First-principles data

formula & symmetry & functional & result \\
\hline
LaPdGaAl2 & Imm2 & PET-MAD-S 1.6 (machine-learned potential) & conventional cell volume (Z = 2) 201.7 Å³; volume per atom 20.17 Å³ \\
Ba2Rh2Si & R-3m & SevenNet-0 (machine-learned potential) & unit cell volume (hexagonal axes) 485.2 Å³; number of formula units Z 3 \\
triclinic TaNbPt14 & P-1 & SevenNet-0 (machine-learned potential) & volume of the conventional unit cell 254.2 Å³; number of atoms in the cell 16 \\
hexagonal Ni2In & - & DFT-r2SCAN & volume of the conventional unit cell 81.93 Å³; number of atoms in the cell 6; volume per atom 13.65 Å³ \\
monoclinic CdHgZn6Te8 & Cm & DFT-PBEsol & volume of the conventional unit cell (32 atoms) 943.7 Å³ \\
trigonal Cd3SeTe2 & P-3m1 & SevenNet-l3i5 (machine-learned potential) & volume of the unit cell (Z = 1) 162.3 Å³ \\
cubic Si3Ge5 & P-43m & DFT (LDA) & unit-cell volume 167.0 Å³; number of formula units Z 1; volume per atom 20.88 Å³ \\
monoclinic C7H19Cl2N3OPtS & Cc & r2SCAN+rVV10 & unit-cell volume 1435 Å³; number of formula units Z 4; volume per atom 10.55 Å³ \\
monoclinic Ba2La2NbAs5 & P21/m & DFT-r2SCAN & cell volume (80 atoms) 2514 Å³ \\
orthorhombic SrNiO2 & Cmcm & r2SCAN+U & volume of the conventional unit cell (Z = 4) 221.1 Å³; volume per atom 13.82 Å³ \\
triclinic PdIn14Ge6S28 & P-1 & r2SCANh & volume of the unit cell 1117 Å³; number of formula units Z 1 \\
SrSiAs2 & I-42d & TM & volume of the conventional unit cell 393.9 Å³; number of atoms in the cell 16 \\
Cu2PbO2 & C2/c & MACE-MPA-0 (machine-learned potential) & unit cell volume (20 atoms) 313.0 Å³; volume per atom 15.65 Å³ \\
orthorhombic WRh & Amm2 & DFT-r2SCAN & unit-cell volume 178.5 Å³; number of formula units Z 6 \\
tetragonal BaSrTi2N4 & P4mm & DFT-r2SCAN & conventional cell volume (8 atoms) 122.1 Å³ \\
Li2CdI4 & P-42m & DFT-r2SCAN & unit cell volume (Z = 1) 260.5 Å³; volume per atom 37.22 Å³ \\
germanium & - & DFT-PBE & unit cell volume 192.5 Å³; number of atoms in the cell 8; volume per atom 24.06 Å³ \\
monoclinic lithium samarium double molybdate & P2/c & DFT-r2SCAN & unit cell volume (24 atoms) 298.1 Å³; volume per atom 12.42 Å³ \\
rhombohedral Mg5Hg2Se3Te4 & R3m & DFT-PBEsol & unit cell volume (hexagonal axes, Z = 3) 1286 Å³; volume per atom 30.61 Å³ \\
tetragonal YAgSb2 & P4/nmm & DFT-r2SCAN & cell volume 196.9 Å³; number of formula units Z 2; volume per atom 24.61 Å³ \\
triclinic Sb2Te2SeS & P-1 & rev-vdW-DF2 & conventional cell volume 366.5 Å³; number of formula units Z 2 \\
VSnSb & Fmmm & DFT-r2SCAN & cell volume V (24 atoms) 498.5 Å³ \\
tetragonal ScAg2In4 & I4/mmm & DFT-r2SCAN & volume of the conventional unit cell (Z = 2) 308.8 Å³; volume per atom 22.06 Å³ \\
trigonal Ba2TaIrSe6 & P-3m1 & DFT-r2SCAN & volume of the unit cell (Z = 1) 265.6 Å³; volume per atom 26.56 Å³ \\